crystal & symmetry & theory & result \\
\hline
LaMoNAs & P4/nmm & BEEF-vdW & unit cell volume (8 atoms) 145.2 Å³ \\
CaGaSiH & P3m1 & r2SCAN meta-GGA & unit cell volume 68.12 Å³; number of atoms in the cell 4 \\
Cs2Pd3Hg5 & R-3m & r2SCAN meta-GGA & unit-cell volume (hexagonal axes) 875.7 Å³; number of atoms in the cell 30 \\
CdZnS2 & R3m & DFT-LDA & conventional cell volume (hexagonal axes, 12 atoms) 257.0 Å³; volume per atom 21.42 Å³ \\
InScO3 & P63/mmc & DFT (PBEsol) & volume of the unit cell (Z = 2) 127.8 Å³; volume per atom 12.78 Å³ \\
WMo4As3P2 & Cm & SevenNet-0 (machine-learned potential) & unit cell volume (20 atoms) 319.4 Å³ \\
SrO3 & Aea2 & r2SCAN meta-GGA & cell volume 228.0 Å³; number of atoms in the cell 16; volume per atom 14.25 Å³ \\
Ba4CuAgAu2O8 & I4/mmm & PET-OMat-S (machine-learned potential) & volume of the unit cell 592.2 Å³; number of formula units Z 2 \\
orthorhombic I TiO2 & - & r2SCAN+U & cell volume 223.0 Å³; number of atoms in the cell 24 \\
HfW2S8 & P-3m1 & r2SCAN+D3(BJ) & cell volume 277.9 Å³; number of formula units Z 1 \\
MgZnSn2O6 & R3 & DFT-LDA & unit cell volume (hexagonal axes) 335.9 Å³; number of formula units Z 3; volume per atom 11.20 Å³ \\
NbTaSi2 & Cmmm & DFT (PBE) & unit cell volume 126.7 Å³; number of atoms in the cell 8; volume per atom 15.84 Å³ \\